First-principles data

1. Mg1 O8 V4 (No. 8): r2SCAN+U E_hull 95 meV per atom, calculated density 3.96 g/cm3